Computed values

crystal  space group  method  magnetization M [μB/atom]
intermetallic Ti$_{2}$W$_{3}$Ni  No. 123  BEEF-vdW  0.00